Task: estimate the LDA result for Pb$_{3}$Hg$_{2}$Se$_{5}$ (R3m) (remark: doubtful: the gap is so narrow that the bands may be inverted).
Answer: mean electron mass 0.13 electron masses

Task: estimate the r²SCAN+rVV10 result for FrAgS (Cmcm).
Answer: mean electron mass 0.38 electron masses

Q: What does r²SCAN+U+rVV10 give for Be2MnBr6 (Ibam)?
A: The mean electron mass is 18.00 electron masses.

Task: estimate the r²SCAN+rVV10 result for Sr$_{2}$CaBiN (P4/mmm).
Answer: mean electron mass 0.17 electron masses

Q: What does r²SCAN, without spin-orbit coupling, over all directions give for BiIrSe (P213)?
A: The mean electron mass is 0.36 electron masses.

Task: estimate the r2SCAN result for copper chromium disulfide (P3m1).
Answer: mean electron mass 2.20 electron masses

Q: What does r2SCAN give for CaPtAs$_{2}$O$_{8}$ (C2/m) (remark: doubtful: two programs disagree under PBEsol)?
A: The mean electron mass is 1.65 electron masses.

Q: What does r2SCAN give for RbLiSO3·2H2O (Cm)?
A: The mean electron mass is 1.80 electron masses.